First-principles data

r2SCAN+rVV10 predicts that C8H34Al2N6O16P4 (P-1) has a bulk over shear modulus of 3.04, a longitudinal sound speed of 5.38 km/s, a transverse sound speed of 2.57 km/s, a mean sound speed of 2.89 km/s, a Debye temperature of 421 K and a minimum lattice thermal conductivity of 1.4 W/(m K).

r2SCAN predicts that Cs2Zr(PO4)2 (P-3m1) has a bulk over shear modulus of 2.66, a longitudinal sound speed of 4.72 km/s, a transverse sound speed of 2.36 km/s, a mean sound speed of 2.65 km/s, a Debye temperature of 297 K and a minimum lattice thermal conductivity of 0.74 W/(m K).

r2SCAN predicts that GdAl2Si2 (P-3m1, No. 164) (remark: metallic, and in good metals electrons carry most of the heat) has a bulk over shear modulus of 1.83, a longitudinal sound speed of 5.66 km/s, a transverse sound speed of 3.18 km/s, a mean sound speed of 3.54 km/s, a Debye temperature of 387 K and a minimum lattice thermal conductivity of 0.90 W/(m K).

r2SCAN predicts that Nb2W8Mo (C2/m) (remark: metallic, and in good metals electrons carry most of the heat) has a bulk over shear modulus of 2.12, a longitudinal sound speed of 5.34 km/s, a transverse sound speed of 2.87 km/s, a mean sound speed of 3.21 km/s, a Debye temperature of 377 K and a minimum lattice thermal conductivity of 0.96 W/(m K).

r2SCAN gives Sr2LaNbO6 (C2/m, No. 12) a bulk over shear modulus of 2.82, a longitudinal sound speed of 5.95 km/s, a transverse sound speed of 2.92 km/s, a mean sound speed of 3.28 km/s, a Debye temperature of 394 K and a minimum lattice thermal conductivity of 1.1 W/(m K).

r2SCAN gives LaO2 (P-1) a bulk over shear modulus of 2.43, a longitudinal sound speed of 5.28 km/s, a transverse sound speed of 2.72 km/s, a mean sound speed of 3.05 km/s, a Debye temperature of 357 K and a minimum lattice thermal conductivity of 0.92 W/(m K).

r2SCAN gives Sr2Pd3AgSb4 (P-4m2, No. 115) (remark: metallic, and in good metals electrons carry most of the heat) a bulk over shear modulus of 3.42, a longitudinal sound speed of 3.76 km/s, a transverse sound speed of 1.73 km/s, a mean sound speed of 1.94 km/s, a Debye temperature of 201 K and a minimum lattice thermal conductivity of 0.48 W/(m K).

r2SCAN gives Cs3IrH6 (Fm-3m, No. 225) a bulk over shear modulus of 1.83, a longitudinal sound speed of 2.78 km/s, a transverse sound speed of 1.56 km/s, a mean sound speed of 1.74 km/s, a Debye temperature of 194 K and a minimum lattice thermal conductivity of 0.46 W/(m K).

r2SCAN+U gives Ba3MnTi2O9 (P63mc) a bulk over shear modulus of 1.60, a longitudinal sound speed of 6.36 km/s, a transverse sound speed of 3.72 km/s, a mean sound speed of 4.12 km/s, a Debye temperature of 521 K and a minimum lattice thermal conductivity of 1.4 W/(m K).

r2SCAN predicts that CaV2Ir2 (I4/mmm) (remark: metallic, and in good metals electrons carry most of the heat) has a bulk over shear modulus of 2.63, a longitudinal sound speed of 4.80 km/s, a transverse sound speed of 2.41 km/s, a mean sound speed of 2.70 km/s, a Debye temperature of 306 K and a minimum lattice thermal conductivity of 0.77 W/(m K).

r2SCAN gives CuRhIrS4 (Imma, No. 74) (remark: metallic, and in good metals electrons carry most of the heat) a bulk over shear modulus of 2.62, a longitudinal sound speed of 5.21 km/s, a transverse sound speed of 2.62 km/s, a mean sound speed of 2.94 km/s, a Debye temperature of 341 K and a minimum lattice thermal conductivity of 0.88 W/(m K).

r2SCAN+U gives BiNiV2O8 (P-3m1, No. 164) a bulk over shear modulus of 3.00, a longitudinal sound speed of 5.40 km/s, a transverse sound speed of 2.60 km/s, a mean sound speed of 2.92 km/s, a Debye temperature of 362 K and a minimum lattice thermal conductivity of 1.0 W/(m K).

r2SCAN gives TiMnGa2 (P4/mmm, No. 123) (remark: metallic, and in good metals electrons carry most of the heat) a bulk over shear modulus of 1.43, a longitudinal sound speed of 5.48 km/s, a transverse sound speed of 3.29 km/s, a mean sound speed of 3.64 km/s, a Debye temperature of 441 K and a minimum lattice thermal conductivity of 1.1 W/(m K).

r2SCAN gives LaMg2Ni9 (R-3m, No. 166) (remark: metallic, and in good metals electrons carry most of the heat) a bulk over shear modulus of 2.16, a longitudinal sound speed of 5.53 km/s, a transverse sound speed of 2.96 km/s, a mean sound speed of 3.31 km/s, a Debye temperature of 415 K and a minimum lattice thermal conductivity of 1.1 W/(m K).

r2SCAN predicts that NdCo4B (P6/mmm, No. 191) (remark: metallic, and in good metals electrons carry most of the heat) has a bulk over shear modulus of 2.18, a longitudinal sound speed of 5.46 km/s, a transverse sound speed of 2.91 km/s, a mean sound speed of 3.25 km/s, a Debye temperature of 414 K and a minimum lattice thermal conductivity of 1.1 W/(m K).

r2SCAN+U gives CoIrO4 (Cmmm, No. 65) a bulk over shear modulus of 2.13, a longitudinal sound speed of 5.90 km/s, a transverse sound speed of 3.17 km/s, a mean sound speed of 3.54 km/s, a Debye temperature of 482 K and a minimum lattice thermal conductivity of 1.4 W/(m K).